Calculated properties

Calculations on monoclinic FrSeO2Cl in P21/m, monoclinic with r2SCAN+rVV10 yield an energy above hull of 20 meV/atom, a density of 4.65 g/cm³ and a formation energy with spin-orbit coupling of -1.337 eV/atom.